DFT (PBE) run on InGaO3 (I4/mcm) finished: unit cell volume = 225.5 Å³, number of atoms in the cell = 20, volume per atom = 11.27 Å³